Calculations on Ca2CoAu3 (C2/m) with PBEsol+DMFT yield an electronic specific-heat coefficient γ of 14.658 mJ/(mol K²).
With DFT (r2SCAN), we obtain for CrNiIr (P2₁/m) an energy above the ground-state hull of 70 meV per atom, a cohesive energy of the solid of 5.18 eV/atom, a Fermi-level density of states of 0.70 per eV per atom, a bare electronic specific heat coefficient γ of 4.92 mJ/(mol K²), a density of 13.54 g cm⁻³ and a ΔH_f (incl. SOC) of -0.101 eV/atom.
With PBEsol+DMFT, we obtain for dimolybdenum nitride (Mo₂N) (I4₁/amd) an electronic specific-heat coefficient γ of 6.501 mJ/(mol K²).
Calculations on Sr2CuTeO6 (I4/m) with DFT (r2SCAN) yield a C_v(50 K) of 38 J/(mol K), a C_v(100 K) of 96 J/(mol K), a C_v(200 K) of 166 J/(mol K), a C_v(298 K) of 200 J/(mol K), a C_v(600 K) of 234 J/(mol K) and a C_v(1000 K) of 244 J/(mol K).
With DFT (r2SCAN), we obtain for BaMg₆Tl₂ (P4/mmm) an energy above the ground-state hull of 11 meV per atom, a cohesive energy of the solid of 2.01 eV/atom, a Fermi-level density of states of 0.40 per eV per atom, a bare electronic specific heat coefficient γ of 8.37 mJ/(mol K²), a density of 4.74 g cm⁻³ and a ΔH_f (incl. SOC) of -0.215 eV/atom.
Calculations on EuCd(OH)2Cl2 (P3m1) with DFT (r2SCAN) yield an energy above the ground-state hull of 24 meV per atom, a cohesive energy of the solid of 3.79 eV/atom, a Fermi-level density of states of 0.31 per eV per atom, a bare electronic specific heat coefficient γ of 5.92 mJ/(mol K²) and a density of 4.65 g cm⁻³.
Calculations on Ni₅Pt₇ (P-1) with DFT (r2SCAN) yield an energy above the ground-state hull of 45 meV per atom, a cohesive energy of the solid of 5.34 eV/atom, a Fermi-level density of states of 0.95 per eV per atom, a bare electronic specific heat coefficient γ of 26.8 mJ/(mol K²), a density of 16.86 g cm⁻³ and a ΔH_f (incl. SOC) of -0.077 eV/atom.
With DFT (r2SCAN), we obtain for MgZr2TiN (P4/mmm) an energy above the ground-state hull of 55 meV per atom, a cohesive energy of the solid of 5.32 eV/atom, a Fermi-level density of states of 0.50 per eV per atom, a bare electronic specific heat coefficient γ of 5.90 mJ/(mol K²) and a density of 5.19 g cm⁻³.
With DFT-PBEsol, we obtain for NbIr₃ (Pm-3m) a lowest ω_opt(Γ) (< 0 if imaginary) of 140.0 cm-1, a coefficient of linear expansion at 300 K averaged over the three principal axes of 5.948 10⁻⁶/K, a macroscopic Grüneisen parameter at 300 K of 2.288, a constant-pressure heat capacity at 300 K of 97.08 J/(mol K) and an absolute entropy at 298.15 K of 131.84 J/(mol K).
With DFT (r2SCAN), we obtain for Zr₅H₈ (I4/m) an energy above the ground-state hull of 4 meV per atom, a cohesive energy of the solid of 4.21 eV/atom, a Fermi-level density of states of 0.24 per eV per atom, a bare electronic specific heat coefficient γ of 7.4 mJ/(mol K²) and a density of 5.66 g cm⁻³.
Calculations on FeCu₃ (P4/mmm) with DFT (r2SCAN) yield an energy above the ground-state hull of 76 meV per atom, a cohesive energy of the solid of 4.01 eV/atom, a Fermi-level density of states of 0.45 per eV per atom, a bare electronic specific heat coefficient γ of 4.24 mJ/(mol K²) and a density of 8.80 g cm⁻³.
With PBEsol+DMFT, we obtain for TiZnMg₂ (P4/mmm) an electronic specific-heat coefficient γ of 15.768 mJ/(mol K²).